With r²SCAN+U, we obtain for Ni2 O4 Zn1 [P4122, No. 91] a volume of the conventional unit cell of 275.2 Å³ and a number of formula units Z of 4.
Calculations on Al1 Ga2 In2 Sb5 [R3m, No. 160] with HSE06 yield a unit cell volume (hexagonal axes) of 943.1 Å³, a number of formula units Z of 3 and a volume per atom of 31.44 Å³.
With r²SCAN, we obtain for Cu1 Mo1 Rh2 [P2/m, No. 10] a cell volume V of 1087 Å³, a number of formula units Z of 20 and a volume per atom of 13.59 Å³.
With PBE, we obtain for GaInN2 [P3m1] a volume of the unit cell of 55.63 Å³, a number of formula units Z of 1 and a volume per atom of 13.91 Å³.
Calculations on ScZrSnC [P-3m1] with r²SCAN+SOC yield a unit-cell volume of 145.3 Å³, a number of formula units Z of 2 and a volume per atom of 18.16 Å³.
With r²SCAN, we obtain for Co1 Ir8 Rh2 [C2/m, No. 12] a cell volume V of 304.9 Å³, a number of atoms in the cell of 22 and a volume per atom of 13.86 Å³.
With r²SCAN+rVV10, we obtain for wurtzite-stannite Ag2HgSnSe4 a conventional cell volume (Z = 2) of 442.6 Å³.
With r²SCAN+rVV10, we obtain for Pd3 Sb1 Sn2 [Cmcm, No. 63] a unit cell volume of 479.3 Å³, a number of atoms in the cell of 24 and a volume per atom of 19.97 Å³.
Calculations on Ba1 Bi1 S2 Te1 [P21/c, No. 14] with r²SCAN+rVV10 yield a unit cell volume (Z = 4) of 610.4 Å³ and a volume per atom of 30.52 Å³.
With r²SCAN, we obtain for Cd1 Hg4 Se1 Te4 [P1, No. 1] a unit cell volume of 342.3 Å³, a number of formula units Z of 1 and a volume per atom of 34.23 Å³.
With PBE+U, we obtain for As2 Ba1 Cr2 O8 [P1, No. 1] a volume of the conventional unit cell (13 atoms) of 215.5 Å³.
With r²SCAN+U+rVV10, we obtain for alpha-CoI2 [P-3m1] a volume of the unit cell of 93.84 Å³ and a number of atoms in the cell of 3.